formula, space group, system, functional, remark, result
"cubic InP(110) deposited on tetragonal AlGaAs₂(112) [zincblende (110)], coincidence cell 2", -, -, r²SCAN+rVV10, not checked against measurements, valence band offset Ev(InP) − Ev(AlGaAs₂) -0.11 eV; conduction band offset Ec(InP) − Ec(AlGaAs₂) -0.43 eV
rhombohedral RbTl₂Ga₃F₁₂, R-3m, -, r²SCAN, -, bulk elastic modulus 36 GPa
rhombohedral Zr₂InS, R3m, -, r²SCAN, -, electron occupation of the 4d subshell per zirconium atom 3.2; barycentre of the filled part of the Zr 4d band referenced to the Fermi energy -2.74 eV; electron occupation of the 5s subshell per indium atom 1.2; barycentre of the filled part of the In 5s band referenced to the Fermi energy -5.58 eV; electron occupation of the 5p subshell per indium atom 2.2; barycentre of the filled part of the In 5p band referenced to the Fermi energy -2.39 eV
FePt6Au, P4/mmm, -, r²SCAN, -, electron occupation of the 3d subshell per iron atom 6.4; barycentre of the filled part of the Fe 3d band referenced to the Fermi energy -4.14 eV; electron occupation of the 5d subshell per platinum atom 9.0; barycentre of the filled part of the Pt 5d band referenced to the Fermi energy -3.38 eV; electron occupation of the 5d subshell per gold atom 9.6; barycentre of the filled part of the Au 5d band referenced to the Fermi energy -4.46 eV
CaYMg6, P4/mmm, (113) surface, r²SCAN, -, work function 3.42 eV
orthorhombic TlAcMn₂O₆, Imm2, -, r²SCAN+U, -, net magnetization 0.74 T; spin polarisation P(EF) 38 %
rhombohedral Sr₂RhAl, R3m, -, r²SCAN, -, "density of states within about 0.2 eV of the Fermi energy 0.641 states/eV per atom; average electron speed at the Fermi level 4.200 10⁵ m/s; intraband plasma frequency ωp (isotropic average) 3.794 eV; free-carrier plasma energy in the ab plane 4.137 eV; bulk resistivity × MFP, directional mean 18.94 10⁻¹⁶ Ω m²; bulk resistivity × MFP, basal plane 16.97 10⁻¹⁶ Ω m²"
NASICON-type Na₄Zr₂Si₃O₁₂, -, -, r²SCAN, -, avg. on-site spring constant k of Na 38 N/m; avg. on-site spring constant k of Zr 407 N/m; avg. on-site spring constant k of Si 740 N/m; avg. on-site spring constant k of O 287 N/m
rhombohedral MgZn₄SSe₄, R3m, -, PET-OMat-S (machine-learned potential), -, lowest optical phonon frequency at Γ (imaginary shown as negative) 34.91 1/cm
monoclinic KNaTl₂O₂, Cm, -, r²SCAN+D3(BJ)-ATM, -, "lowest optical phonon frequency at Γ (imaginary shown as negative) 55.17 1/cm; orientationally averaged electronic relative permittivity εr,∞ 4.893; n_avg (long-wavelength limit, mean over directions) 2.212"
tetragonal CaSiP₂, I-42d, -, HSE06, -, computed band gap Eg 2.00 eV
CaIr2Si2, I4/mmm, -, r²SCAN, -, magnetic moment per atom 0.00 μB/atom
triclinic Se₅S₃, P1, under 6 GPa pressure, r²SCAN+D3(BJ), without LO-TO splitting, highest optical phonon frequency at Γ 422 1/cm
tetragonal GdIrSi₃, I4mm, (112) surface plane, r²SCAN, -, surface energy γ 1.42 J/m²
monoclinic BiScS₃, P2₁/m, -, r²SCAN+rVV10, -, bulk elastic modulus 30 GPa
monoclinic C₁₂H₁₆CuN₄O₄, P2₁/c, "(011) surface plane, outermost layer H, subsurface 4 H (out of CH₄), C (out of CH₄) and C₂H", r²SCAN+rVV10, -, surface energy γ 0.15 J/m²
rhombohedral Ta₄Nb₃, R-3m, -, r²SCAN, -, real relative permittivity (n² − k²) at 633 nm -2.4; imaginary dielectric function ε2(633 nm) 9.6
SiO₂(001) [I-42d]/cubic CsH(100), -, -, r²SCAN+rVV10, -, closest atomic contact across the interface 1.47 angstrom
orthorhombic BaNiO₂, Cmcm, T = 300 K, r²SCAN+U, -, "lattice heat conductivity 5.7 W/m-K; isotopically pure κph 5.9 W/m-K; κL at 100 nm grain size 5.0 W/m-K; lattice contribution to the thermal diffusivity 2.6 mm²/s; volumetric heat capacity at constant volume 2.15 MJ/(m³ K); anharmonic linewidth/frequency (heat-capacity-weighted, %) 2.2"
Sc2AgAl9, P4/mmm, -, r²SCAN, -, principal EFG component Vzz at the Sc site -0.22 ×10²¹ V/m²; EFG asymmetry (Sc) 0.00; Sc quadrupolar coupling constant CQ (absolute value) 1.19 MHz; highest nuclear quadrupole resonance frequency of scandium 0.254 MHz; principal EFG component Vzz at the Ag site 2.73 ×10²¹ V/m²; EFG asymmetry (Ag) 0.00
wurtzite GaN, P63mc, -, r²SCAN with HSE06 band edges, -, p-type Fermi-level pinning energy relative to the valence band maximum 0.14 eV; n-type doping limit below the CBM -1.20 eV
orthorhombic Ir₂ZnSn₂, Immm, -, r²SCAN, -, electron occupation of the 5d subshell per iridium atom 8.3; barycentre of the filled part of the Ir 5d band referenced to the Fermi energy -3.14 eV; electron occupation of the 3d subshell per zinc atom 10; barycentre of the filled part of the Zn 3d band referenced to the Fermi energy -7.72 eV; electron occupation of the 5s subshell per tin atom 1.5; barycentre of the filled part of the Sn 5s band referenced to the Fermi energy -8.23 eV
tetragonal LaCeCu₂Bi₂Sb₂, P4mm, -, r²SCAN+rVV10, -, Cu quadrupolar coupling constant CQ (absolute value) 2.27 MHz; highest nuclear quadrupole resonance frequency of copper 1.13 MHz; principal EFG component Vzz at the Bi site -81.7 ×10²¹ V/m²; EFG asymmetry (Bi) 0.03; Bi quadrupolar coupling constant CQ (absolute value) 833 MHz; highest nuclear quadrupole resonance frequency of bismuth 139 MHz
trigonal InAl₂, P-3m1, -1% (0001) biaxial strain, r²SCAN, -, a-axis lattice constant 2.979 angstrom; lattice constant c 7.497 angstrom; calculated density 4.864 g cm⁻³; nearest-neighbor distance averaged over all atoms 2.875 angstrom; distance from indium to the closest atom in its first coordination shell 2.979 angstrom; longest In–X distance (X = first-shell neighbor) 3.142 angstrom
hexagonal Sr₇H₁₂Br₂, P-6, T = 300 K, r²SCAN, -, "lattice heat conductivity 4.2 W/m-K; isotopically pure κph 4.3 W/m-K; κL at 100 nm grain size 3.0 W/m-K; lattice contribution to the thermal diffusivity 2.8 mm²/s; volumetric heat capacity at constant volume 1.52 MJ/(m³ K); anharmonic linewidth/frequency (heat-capacity-weighted, %) 2.5"
BaGa2O4, Cmc21, "(110) surface, ending in GaO2 over Ba", r²SCAN, -, outward shift δz of outer Ga atoms with respect to mid-slab -0.03 angstrom
orthorhombic cesium fluoroborate (CsBF₄), Pnma, electrons as charge carriers, HSE06 + spin-orbit coupling, -, Seebeck coefficient at 300 K and a carrier concentration of 1e+18 cm⁻³ -416 μV K⁻¹; Seebeck coefficient at 300 K and a carrier concentration of 1e+19 cm⁻³ -224 μV K⁻¹; Seebeck coefficient at 300 K and a carrier concentration of 1e+20 cm⁻³ -74 μV K⁻¹
trigonal K₃Li₂RhF₉, P-3m1, -, r²SCAN, -, electron effective mass for density of states calculations 7.5 m₀; Nc at 300 K 5.1e+20 per cm³; E(next same-spin CB) − E(lowest CB) 2.46 eV; exchange splitting between the conduction band minima of the two spin channels 2.29 eV; hole effective mass mp* 17 m₀; mdh* 13 m₀
monoclinic AgGaTeS, Cc, holes in the valence band, r²SCAN + spin-orbit coupling, "The undoped crystal's own electrons and holes change the coefficient by 10 μV/K or more up to 10¹⁸ per cm³ at 900 K, and the second set's often at heavier doping and lower temperature too. Those values hang on the gap, and on giving electrons and holes the same relaxation time. r2SCAN usually makes a gap too narrow. HSE06 gives these bands a gap of 1.58 eV", peak thermoelectric power factor per relaxation time at 300 K 13 ×10¹⁰ W/(m K² s); peak thermoelectric power factor per relaxation time at 600 K 26 ×10¹⁰ W/(m K² s); peak thermoelectric power factor per relaxation time at 900 K 34 ×10¹⁰ W/(m K² s)
Mg2Ag7Sn2Bi, Cmmm, -, HSE06, -, computed band gap Eg 0.00 eV
monoclinic Ag₄TeO₅, C2/c, -, r²SCAN, -, formation energy from the elements -0.54 eV atom⁻¹
monoclinic Ca₆Bi₂AsP, P2₁/c, -, r²SCAN+rVV10, -, vibrational Helmholtz free energy at 50 K 26 meV atom⁻¹; vibrational Helmholtz free energy at 100 K 20 meV atom⁻¹; vibrational Helmholtz free energy at 200 K -4 meV atom⁻¹; vibrational Helmholtz free energy at 298 K -39 meV atom⁻¹; vibrational Helmholtz free energy at 600 K -191 meV atom⁻¹; vibrational Helmholtz free energy at 1000 K -451 meV atom⁻¹